Calculated properties

Calculations on MnFe6Co5 (space group Cmmm) with r2SCAN meta-GGA yield an intraband plasma frequency of 5.22 eV, a root-mean-square Fermi velocity of 4.94 ×10⁵ m/s, an interconnect figure of merit ρλ of 12.4 ×10⁻¹⁶ Ω m², a smallest principal plasma frequency of 4.94 eV, a ħω_p (max) of 5.69 eV and a ρ_0λ along the best axis of 11.0 ×10⁻¹⁶ Ω m².

With r2SCAN meta-GGA, we obtain for hexagonal CaLi2 an intraband plasma frequency of 4.92 eV, a root-mean-square Fermi velocity of 6.55 ×10⁵ m/s, an interconnect figure of merit ρλ of 14.0 ×10⁻¹⁶ Ω m², a smallest principal plasma frequency of 4.26 eV, a ħω_p (max) of 5.21 eV and a ρ_0λ along the best axis of 12.6 ×10⁻¹⁶ Ω m².

With r2SCAN meta-GGA, we obtain for La6PtRh2Ru (space group R3, #146) an intraband plasma frequency of 2.37 eV, a root-mean-square Fermi velocity of 3.68 ×10⁵ m/s, an interconnect figure of merit ρλ of 34.2 ×10⁻¹⁶ Ω m², a smallest principal plasma frequency of 2.25 eV, a ħω_p (max) of 2.61 eV and a ρ_0λ along the best axis of 28.6 ×10⁻¹⁶ Ω m².

With r2SCAN meta-GGA, we obtain for LaPt4Si12 (space group Im-3, #204) an intraband plasma frequency of 3.89 eV, a root-mean-square Fermi velocity of 4.15 ×10⁵ m/s and an interconnect figure of merit ρλ of 15.3 ×10⁻¹⁶ Ω m².

With r2SCAN meta-GGA, we obtain for Sr4MgGa2 (space group R-3m) an intraband plasma frequency of 1.98 eV, a root-mean-square Fermi velocity of 2.79 ×10⁵ m/s, an interconnect figure of merit ρλ of 40.3 ×10⁻¹⁶ Ω m², a smallest principal plasma frequency of 1.92 eV, a ħω_p (max) of 2.00 eV and a ρ_0λ along the best axis of 39.1 ×10⁻¹⁶ Ω m².

Calculations on OPt3Ti5 (space group P6_3/mcm, #193) with r2SCAN meta-GGA yield an intraband plasma frequency of 2.69 eV, a root-mean-square Fermi velocity of 2.18 ×10⁵ m/s, an interconnect figure of merit ρλ of 16.4 ×10⁻¹⁶ Ω m², a smallest principal plasma frequency of 2.13 eV, a ħω_p (max) of 3.55 eV and a ρ_0λ along the best axis of 10.1 ×10⁻¹⁶ Ω m².

Calculations on Si4Y3Zn2 (space group C2/m, #12) with r2SCAN meta-GGA yield an intraband plasma frequency of 3.53 eV, a root-mean-square Fermi velocity of 6.11 ×10⁵ m/s, an interconnect figure of merit ρλ of 25.2 ×10⁻¹⁶ Ω m², a smallest principal plasma frequency of 3.16 eV, a ħω_p (max) of 3.88 eV and a ρ_0λ along the best axis of 22.2 ×10⁻¹⁶ Ω m².

Calculations on CoFe4Ti5 (space group P4/mmm, #123) with r2SCAN meta-GGA yield an intraband plasma frequency of 3.59 eV, a root-mean-square Fermi velocity of 3.90 ×10⁵ m/s, an interconnect figure of merit ρλ of 16.3 ×10⁻¹⁶ Ω m², a smallest principal plasma frequency of 3.59 eV, a ħω_p (max) of 3.60 eV and a ρ_0λ along the best axis of 16.2 ×10⁻¹⁶ Ω m².

With r2SCAN meta-GGA, we obtain for LaRh2GaAs (space group P4/nmm) an intraband plasma frequency of 3.89 eV, a root-mean-square Fermi velocity of 3.72 ×10⁵ m/s, an interconnect figure of merit ρλ of 13.3 ×10⁻¹⁶ Ω m², a smallest principal plasma frequency of 3.51 eV, a ħω_p (max) of 4.06 eV and a ρ_0λ along the best axis of 12.0 ×10⁻¹⁶ Ω m².

With r2SCAN meta-GGA, we obtain for CoPt8V2 (space group C2/m, #12) an intraband plasma frequency of 3.12 eV, a root-mean-square Fermi velocity of 2.72 ×10⁵ m/s, an interconnect figure of merit ρλ of 15.1 ×10⁻¹⁶ Ω m², a smallest principal plasma frequency of 2.71 eV, a ħω_p (max) of 3.51 eV and a ρ_0λ along the best axis of 12.2 ×10⁻¹⁶ Ω m².

With r2SCAN meta-GGA, we obtain for Ru2Ir3Zn (space group P4/mmm) an intraband plasma frequency of 6.78 eV, a root-mean-square Fermi velocity of 6.20 ×10⁵ m/s, an interconnect figure of merit ρλ of 7.09 ×10⁻¹⁶ Ω m², a smallest principal plasma frequency of 5.15 eV, a ħω_p (max) of 7.47 eV and a ρ_0λ along the best axis of 5.85 ×10⁻¹⁶ Ω m².

Calculations on Ag5La4Mg (space group P4/mmm, #123) with r2SCAN meta-GGA yield an intraband plasma frequency of 4.21 eV, a root-mean-square Fermi velocity of 4.53 ×10⁵ m/s, an interconnect figure of merit ρλ of 13.5 ×10⁻¹⁶ Ω m², a smallest principal plasma frequency of 3.57 eV, a ħω_p (max) of 4.50 eV and a ρ_0λ along the best axis of 11.8 ×10⁻¹⁶ Ω m².